r2SCAN meta-GGA gives Ir4Fe (R-3m, no. 166) (remark: doubtful: two programs disagree under PBEsol) a volume of the conventional unit cell (hexagonal axes, 15 atoms) of 209.1 Å³.

r2SCAN meta-GGA predicts that Y2CoGa8 (P4/mmm, no. 123) has a unit-cell volume (11 atoms) of 195.0 Å³ and a volume per atom of 17.73 Å³.

DFT (PBEsol) gives Cd2Zn3STe4 (R3m, no. 160) a unit cell volume (hexagonal axes) of 855.9 Å³ and a number of formula units Z of 3.

HSEsol gives RaAu2Cl6 (Immm) a conventional cell volume (18 atoms) of 496.6 Å³.

DFT (PBEsol) predicts that Mo4N3 (R-3m, no. 166) has a unit cell volume (hexagonal axes) of 224.1 Å³, a number of atoms in the cell of 21 and a volume per atom of 10.67 Å³.

DFT (PBEsol) predicts that Sc2Re2BC2 (P1, no. 1) has a conventional cell volume of 178.5 Å³ and a number of formula units Z of 2.

DFT-LDA predicts that Hf2MnPd (Fm-3m, no. 225) has a volume of the conventional unit cell (16 atoms) of 253.9 Å³.

PET-OMat-S (machine-learned potential) gives VFeNi2 (P4/mmm, no. 123) a unit cell volume (Z = 1) of 45.27 Å³.

DFT (PBEsol) predicts that InVSe2 (P-6m2, no. 187) has a unit cell volume (Z = 1) of 83.10 Å³.

r2SCAN meta-GGA predicts that Ru5OsAl7 (I4mm, no. 107) has a unit cell volume (Z = 2) of 348.4 Å³.

DFT (PBEsol) gives TiPd3 (I4/mmm, no. 139) a unit-cell volume of 116.3 Å³ and a number of formula units Z of 2.

PET-MAD-S 1.6 (machine-learned potential) gives Ga2AlP2Sb (Cm, no. 8) a unit cell volume (Z = 2) of 274.7 Å³.

HSE06+D3 predicts that C6H11NO5 (P1, no. 1) has a unit-cell volume of 182.6 Å³, a number of atoms in the cell of 23 and a volume per atom of 7.938 Å³.

rev-vdW-DF2 gives CS2 (Pa-3, no. 205) a conventional cell volume (Z = 4) of 311.9 Å³.

r2SCAN meta-GGA gives RbAg2PSeS3 (Cm) a unit-cell volume of 386.9 Å³ and a number of atoms in the cell of 16.

DFT (PBE) predicts that Fe3Sb (P63/mmc, no. 194) has a volume of the unit cell of 114.2 Å³, a number of atoms in the cell of 8 and a volume per atom of 14.27 Å³.

EAM (force field) gives NiPtCu2 (C2/m, no. 12) a unit-cell volume of 96.80 Å³ and a number of formula units Z of 2.

DFT (PBEsol) gives Ti3Ga2N (P4132) a unit cell volume (Z = 4) of 312.7 Å³.

r2SCAN+rVV10 gives NbWS2Se2 (P3m1, no. 156) a unit cell volume (Z = 1) of 120.9 Å³.

SevenNet-0 (machine-learned potential) predicts that Bi2InGaO6 (P-6m2, no. 187) has a cell volume (10 atoms) of 148.1 Å³.

r2SCAN meta-GGA predicts that Ba2CdZnO2S2 (I-4m2) has a cell volume of 331.2 Å³ and a number of atoms in the cell of 16.

DFT (PBEsol) gives Hf2Nb2CrC5 (R3m) a unit cell volume (hexagonal axes) of 328.2 Å³ and a number of atoms in the cell of 30.

MEAM (force field) gives Mn2CoNi (P4/mmm, no. 123) (remark: doubtful: it relaxed to a cell whose proportions differ from the given one's by over 8%) a unit cell volume of 45.94 Å³, a number of formula units Z of 1 and a volume per atom of 11.48 Å³.

SevenNet-0 (machine-learned potential) gives Li3PO4 (I-42m) a volume of the unit cell of 161.0 Å³ and a number of atoms in the cell of 16.